{"compound": "Cu2ZnO4", "space_group": "I41/a", "method": "r2SCAN", "formation energy from the elements [eV/atom]": -0.86}
{"compound": "PdSnGe", "space_group": "P3m1", "method": "r2SCAN", "formation energy from the elements [eV/atom]": -0.31}
{"compound": "Nb3Mo2Co", "space_group": "P4/mmm", "method": "HSE06", "formation energy from the elements [eV/atom]": 0.02}
{"compound": "K8As2Po", "space_group": "Immm", "method": "r2SCAN+rVV10", "formation energy from the elements [eV/atom]": -0.63}
{"compound": "Y2Fe4AlSi3", "space_group": "Amm2", "method": "r2SCAN", "formation energy from the elements [eV/atom]": -0.47}
{"compound": "Li(H2SeO3)(HSeO3) (lithium trihydrogen selenite)", "space_group": "Pc", "method": "HSE06+D3", "formation energy from the elements [eV/atom]": -1.09, "measured": "formation enthalpy = -1371.7 kJ/mol (single crystal, 298.15 K, solution calorimetry)"}
{"compound": "cubic perovskite caesium magnesium chloride", "space_group": "Pm-3m", "method": "PBEsol", "formation energy from the elements [eV/atom]": -2.01}
{"compound": "RbKMgCl4", "space_group": "I4mm", "method": "r2SCAN", "formation energy from the elements [eV/atom]": -2.23}
{"compound": "orthorhombic yttrium nickelate", "method": "r2SCAN", "formation energy from the elements [eV/atom]": -2.52}
{"compound": "Rb3BaBi(P2O7)2", "space_group": "P2_1", "method": "r2SCAN", "formation energy from the elements [eV/atom]": -2.49}
{"compound": "La2Sn2O5", "space_group": "P-4m2", "method": "r2SCAN+rVV10", "formation energy from the elements [eV/atom]": -2.59}
{"compound": "Hf2Ta4C3P3", "space_group": "C2/c", "method": "r2SCAN", "formation energy from the elements [eV/atom]": -1.00}
{"compound": "Cu5Al2Si", "space_group": "I4/mmm", "method": "r2SCAN", "formation energy from the elements [eV/atom]": -0.09}
{"compound": "Ir4P4TeSe3", "space_group": "R3", "method": "HSE06", "formation energy from the elements [eV/atom]": -0.78}
{"compound": "RbCr2Cl6", "space_group": "P-31m", "method": "r2SCAN+U+rVV10", "formation energy from the elements [eV/atom]": -1.57}
{"compound": "ScBi (scandium monobismuthide)", "space_group": "P6_3/mmc", "method": "vdW-DF-cx", "remark": "doubtful: it includes the strain energy of another functional's geometry", "formation energy from the elements [eV/atom]": -0.75}
{"compound": "Cs2RbAlAs2", "space_group": "Ibam", "method": "r2SCAN+rVV10", "formation energy from the elements [eV/atom]": -0.68}
{"compound": "Mg0.364Hg0.636S", "space_group": "F-43m", "system": "random-alloy phase", "method": "r2SCAN+rVV10", "formation energy from the elements [eV/atom]": -0.72}
{"compound": "CdBi3", "space_group": "Pm-3m", "method": "r2SCAN+rVV10", "formation energy from the elements [eV/atom]": 0.19}
{"compound": "NHS2O4Cl2", "space_group": "P21/c", "method": "r2SCAN+rVV10", "formation energy from the elements [eV/atom]": -0.78}
{"compound": "Pd2MnSn", "space_group": "Fm-3m", "method": "SCAN", "formation energy from the elements [eV/atom]": -0.52}
{"compound": "ScPd12In3", "space_group": "P4/mmm", "method": "r2SCAN", "formation energy from the elements [eV/atom]": -0.58}
{"compound": "TiNb5Mo6", "space_group": "Immm", "method": "r2SCAN", "formation energy from the elements [eV/atom]": -0.11}
{"compound": "VPt6Sb", "space_group": "P4/mmm", "method": "r2SCAN", "formation energy from the elements [eV/atom]": -0.33}
{"compound": "Ta2VRh", "space_group": "Fm-3m", "method": "revTPSS", "formation energy from the elements [eV/atom]": -0.25}
{"compound": "Sb4SSe5", "space_group": "C2/m", "method": "PET-MAD-S 1.6 (machine-learned potential)", "formation energy from the elements [eV/atom]": -0.21}
{"compound": "Pr2SbO5F", "space_group": "P2_1/c", "method": "r2SCAN", "formation energy from the elements [eV/atom]": -3.06}
{"compound": "V3CSe", "space_group": "Cmcm", "method": "r2SCAN", "formation energy from the elements [eV/atom]": -0.53}
{"compound": "Mn2HfSe4", "space_group": "P4_122", "method": "r2SCAN", "formation energy from the elements [eV/atom]": -1.16}
{"compound": "Sr5Si2As6", "space_group": "Pbam", "method": "r2SCAN+rVV10", "formation energy from the elements [eV/atom]": -1.06}
{"compound": "CuPtF6", "space_group": "P-1", "method": "r2SCAN", "formation energy from the elements [eV/atom]": -1.65}
{"compound": "TlDySe2", "space_group": "R-3m", "method": "r2SCAN+rVV10", "formation energy from the elements [eV/atom]": -1.61}